According to RPBE, the (211) surface of Ba5Ga2 (Ibam, No. 72) has a RPBE molecular adsorption energy of N2 of -0.93 eV.